With SevenNet-0 (machine-learned potential), we obtain for hexagonal TaSiC₂ (No. 186) (remark: doubtful: it relaxed to a cell whose proportions differ from the given one's by over 8%) a unit-cell volume (8 atoms) of 96.10 Å³.

With PET-MAD-S 1.6 (machine-learned potential), we obtain for monoclinic Au₂Mg₂Sr₂Si₃Ge (No. 5) a unit-cell volume of 416.8 Å³ and a number of formula units Z of 2.

Calculations on GdGe39SbTe8Se31 (P1) with r2SCAN yield a unit-cell volume (Z = 1) of 2078 Å³.

Calculations on orthorhombic InZnNS (No. 29) with r2SCAN yield a unit-cell volume of 278.6 Å³ and a number of atoms in the cell of 16.

With HSE06+D3, we obtain for RbBaAs (P63/mmc) a unit-cell volume of 193.5 Å³ and a number of atoms in the cell of 6.

Calculations on monoclinic PbCdAsSb (No. 9) with PBEsol yield a unit-cell volume of 520.3 Å³ and a number of formula units Z of 4.

Calculations on trigonal Al₄InBP₆ (No. 156) with PBEsol yield a unit-cell volume (12 atoms) of 237.2 Å³.

Calculations on O'3-NiNaO₂ (No. 12) with revTPSS yield a unit-cell volume of 79.36 Å³ and a number of atoms in the cell of 8.

With PET-OMat-S (machine-learned potential), we obtain for tetragonal NiAgTlF₄ (No. 107) a unit-cell volume (Z = 2) of 217.5 Å³ and a volume per atom of 15.53 Å³.

With PBEsol, we obtain for tetragonal Sc₂Fe₆N (No. 123) a unit-cell volume of 104.8 Å³ and a number of atoms in the cell of 9.

Calculations on tetragonal ordered IrGa₀.₂Al₀.₈ (No. 123) with HSE12s yield a unit-cell volume of 132.8 Å³ and a number of atoms in the cell of 10.

Calculations on NaCl-type KH with MS2 yield a unit-cell volume of 180.5 Å³ and a number of formula units Z of 4.

Calculations on tetragonal ordered TaW₀.₈Mo₀.₂ (No. 123) with HSE06 yield a unit-cell volume (10 atoms) of 166.9 Å³ and a volume per atom of 16.69 Å³.

Calculations on monoclinic TiLi₂Se₃ (No. 12) with r2SCAN yield a unit-cell volume of 459.4 Å³ and a number of atoms in the cell of 24.

Calculations on tetragonal CuPt₄Fe₃ (No. 123) with PBEsol yield a unit-cell volume of 106.9 Å³ and a number of atoms in the cell of 8.

With r2SCAN, we obtain for Mo3Si5C8 (P3m1) a unit-cell volume of 180.9 Å³ and a number of formula units Z of 1.

With r2SCAN+rVV10, we obtain for monoclinic Lu₃O₆B (No. 12) a unit-cell volume of 475.6 Å³, a number of formula units Z of 4 and a volume per atom of 11.89 Å³.

With r2SCAN+rVV10, we obtain for rhombohedral SnHfO₃ (No. 148) a unit-cell volume (hexagonal axes, 30 atoms) of 510.3 Å³.

With r2SCAN+rVV10, we obtain for BiSbO3(SeO4) (R-3) a unit-cell volume (hexagonal axes, Z = 6) of 858.0 Å³.

Calculations on LiGdCu8Mg2Si4Te4Se12 (Pm) with r2SCAN yield a unit-cell volume of 742.7 Å³ and a number of formula units Z of 1.

Calculations on rhombohedral CoMnF₆ (No. 148) with PBEsol yield a unit-cell volume (hexagonal axes) of 276.9 Å³ and a number of atoms in the cell of 24.

With SevenNet-l3i5 (machine-learned potential), we obtain for monoclinic BaSeCl (No. 12) a unit-cell volume of 397.4 Å³, a number of atoms in the cell of 12 and a volume per atom of 33.12 Å³.

With r2SCAN, we obtain for orthorhombic CdNbTa₂P₂S₂ (No. 31) a unit-cell volume of 292.5 Å³, a number of atoms in the cell of 16 and a volume per atom of 18.28 Å³.

With r2SCAN+rVV10, we obtain for triclinic Ta₂NO₇ (No. 2) a unit-cell volume of 496.8 Å³, a number of atoms in the cell of 40 and a volume per atom of 12.42 Å³.

With r2SCAN, we obtain for hexagonal Cu₃Co₂Mo₃ (No. 189) a unit-cell volume of 105.3 Å³, a number of formula units Z of 1 and a volume per atom of 13.16 Å³.

Calculations on rhombohedral CaBaPCl (No. 160) with r2SCAN yield a unit-cell volume (hexagonal axes) of 364.9 Å³ and a number of atoms in the cell of 12.

Calculations on orthorhombic SO₃ (No. 63) with HSE06+D3 yield a unit-cell volume of 308.8 Å³ and a number of formula units Z of 4.

Calculations on cubic perovskite BaSiO₃ (No. 221) with r2SCAN0 yield a unit-cell volume of 53.30 Å³ and a number of atoms in the cell of 5.

Calculations on 2H-SnS₂ (No. 164) with r2SCAN+rVV10 yield a unit-cell volume (3 atoms) of 69.21 Å³.

With HSE06, we obtain for tetragonal Pt₃Nb (No. 139) a unit-cell volume (8 atoms) of 123.7 Å³ and a volume per atom of 15.46 Å³.

Calculations on tetragonal Fe₈MgCu₃O₁₆ (No. 115) with r2SCAN+U yield a unit-cell volume of 299.6 Å³, a number of atoms in the cell of 28 and a volume per atom of 10.70 Å³.

With PBEsol, we obtain for hexagonal Sn₂Mn₃V₃ (No. 187) a unit-cell volume (Z = 1) of 112.6 Å³.